Calculated properties

DFT-r2SCAN gives the manganese germanide Mn8Ge (Fmmm, #69) a cell volume (36 atoms) of 531.7 Å³.
PET-OMat-S (machine-learned potential) predicts that V3NiSi4 (R3) has a cell volume (hexagonal axes, Z = 3) of 309.8 Å³.
DFT-r2SCAN predicts that the zirconium niobium germanide ZrNbGe (Pnma, #62) has a cell volume of 223.2 Å³ and a number of formula units Z of 4.
DFT-PBEsol gives the tin selenide Sn3Se4 (C2/m, #12) a cell volume (14 atoms) of 382.0 Å³.
r2SCAN+rVV10 gives AuThTe5 (Cmcm) a cell volume (28 atoms) of 978.9 Å³.
DFT (LDA) predicts that H2CdO2 (Cm) has a cell volume (Z = 4) of 184.6 Å³.
DFT-r2SCAN predicts that the nickel gallium germanide Ni8GaGe2 (Immm, #71) has a cell volume (Z = 2) of 254.6 Å³ and a volume per atom of 11.57 Å³.
PET-OMAD-S (machine-learned potential) predicts that CsCl-type RhZn has a cell volume of 26.22 Å³ and a number of atoms in the cell of 2.